When a (11-20)-oriented surface of MgVN2 (space group R-3m) (8.7 Å slab) is calculated with PBEsol+DMFT, the linear specific heat coefficient γ is 12.376 mJ/(mol K²).